Simulation summary

Cl2SeTl4 (I-42d) by r2SCAN+rVV10 → energy above the convex hull 34 meV atom⁻¹, energy of cohesion 2.95 eV/atom, density 7.64 g cm⁻³, formation energy with SOC -0.767 eV/atom
BrFITl3 (P21/m) by r2SCAN+rVV10 → energy above the convex hull 11 meV atom⁻¹, energy of cohesion 2.99 eV/atom, density 7.50 g cm⁻³, formation energy with SOC -1.094 eV/atom
Ba2HfO6Th (I4/m) by r2SCAN → energy above the convex hull 39 meV atom⁻¹, energy of cohesion 6.96 eV/atom, density 7.91 g cm⁻³, formation energy with SOC -3.614 eV/atom
AcBrLa2O4 (P4/mmm) by r2SCAN → energy above the convex hull 44 meV atom⁻¹, energy of cohesion 6.51 eV/atom, density 6.46 g cm⁻³, formation energy with SOC -3.496 eV/atom
Cu3F3O4P (R3) by r2SCAN → energy above the convex hull 127 meV atom⁻¹, energy of cohesion 4.26 eV/atom, density 3.60 g cm⁻³
C4Fe3O12Sr (R3) by r2SCAN+U → energy above the convex hull 27 meV atom⁻¹, density 3.77 g cm⁻³
NiSnBr6 (P-31c) by r2SCAN+U+rVV10 → energy above the convex hull 0.0 meV atom⁻¹, density 4.81 g cm⁻³, formation energy with SOC -0.718 eV/atom
C2H6OSe (P-1) by r2SCAN+rVV10 → energy above the convex hull 243 meV atom⁻¹, energy of cohesion 3.70 eV/atom, density 2.20 g cm⁻³
BiSe4Tl5 (C2/m) by r2SCAN+rVV10 → energy above the convex hull 26 meV atom⁻¹, energy of cohesion 2.95 eV/atom, density 8.40 g cm⁻³, formation energy with SOC -0.355 eV/atom
O6Ti2Zr (Cm) by r2SCAN → energy above the convex hull 45 meV atom⁻¹, energy of cohesion 6.99 eV/atom, density 4.52 g cm⁻³; vs observed: O6Ti2Zr (srilankite, Pbcn): density = 4.77 g/cm³
Br5Li2Mn (Cm) by r2SCAN+U+rVV10 → energy above the convex hull 76 meV atom⁻¹, density 3.67 g cm⁻³
Cs2F5NiOTl (I4mm) by r2SCAN+U → energy above the convex hull 108 meV atom⁻¹, density 6.18 g cm⁻³, formation energy with SOC -2.231 eV/atom
Ni5O16P4 (P-1) by r2SCAN+U → energy above the convex hull 76 meV atom⁻¹, density 3.91 g cm⁻³
K2PmSe4Sm (P2/m) by r2SCAN+rVV10 (remark: 4f levels left out) → energy above the convex hull 0.0 meV atom⁻¹, density 4.80 g cm⁻³
O9Si3SrZr (P-6c2) by r2SCAN → energy above the convex hull 10 meV atom⁻¹, energy of cohesion 6.63 eV/atom, density 3.52 g cm⁻³
AcNaSe2 (R-3m) by r2SCAN+rVV10 → energy above the convex hull 0.0 meV atom⁻¹, energy of cohesion 4.59 eV/atom, density 5.65 g cm⁻³, formation energy with SOC -1.998 eV/atom